DFT results

Compound  Symmetry  Theory  Result
NaSbP2Se6  No. 146  r2SCAN+rVV10  unit cell volume (hexagonal axes, Z = 3) 785.4 Å³
Ti2SnO6  No. 14  r2SCAN+rVV10  unit cell volume (Z = 4) 388.1 Å³
CaZr2H7  No. 109  r2SCAN  unit cell volume 395.2 Å³; number of atoms in the cell 40
Ba2AgAsO6  No. 87  HISS  unit cell volume 264.8 Å³; number of formula units Z 2; volume per atom 13.24 Å³
matlockite-type BaIF  -  rev-vdW-DF2  unit cell volume (6 atoms) 170.9 Å³
B2NP  No. 156  LDA  unit cell volume 34.33 Å³; number of formula units Z 1
ZnGeN2  P-6m2  PBE+D3(BJ)  unit cell volume (Z = 1) 51.79 Å³
FeTeSe  No. 31  LDA  unit cell volume (Z = 2) 108.4 Å³
ZnAsO2Br  No. 1  HSE06+D3  unit cell volume 186.3 Å³; number of atoms in the cell 10; volume per atom 18.63 Å³
Fe5CoAl6  No. 10  r2SCAN  unit cell volume (12 atoms) 148.0 Å³
ScPdGa  No. 187  HSE06  unit cell volume (Z = 1) 52.49 Å³
AgFe2IO6  R3  PBEsol  unit cell volume (hexagonal axes) 359.3 Å³; number of atoms in the cell 30; volume per atom 11.98 Å³
EuPtAl2  No. 63  PET-OMat-S (machine-learned potential)  unit cell volume 334.8 Å³; number of atoms in the cell 16
La6AsPSe4  No. 12  HSE06  unit cell volume 677.4 Å³; number of formula units Z 2
Lu2AsTe  No. 166  r2SCAN  unit cell volume (hexagonal axes, Z = 3) 300.8 Å³
Al7AsSb6  No. 119  PBEsol  unit cell volume (Z = 2) 789.9 Å³
BiAsS3  Pnma  r2SCAN+rVV10  unit cell volume 495.6 Å³; number of atoms in the cell 20
YF3  No. 221  rSCAN  unit cell volume 81.73 Å³; number of atoms in the cell 4; volume per atom 20.43 Å³
TiSnPtTe6  Cm  r2SCAN+rVV10  unit cell volume 527.2 Å³; number of formula units Z 2
Li2ScVRh4  No. 166  PET-OMat-S (machine-learned potential)  unit cell volume (hexagonal axes, Z = 3) 332.8 Å³
Cs4BaSrCd2As4  No. 121  B3LYP  unit cell volume 951.3 Å³; number of atoms in the cell 24; volume per atom 39.64 Å³
CoCu  No. 156  PET-OMat-S (machine-learned potential)  unit cell volume (Z = 4) 90.66 Å³
CoAl2  I4/mmm  r2SCAN  unit cell volume 75.48 Å³; number of atoms in the cell 6
Zr4RhGa  No. 97  r2SCAN+SOC  unit cell volume (12 atoms) 238.9 Å³; volume per atom 19.91 Å³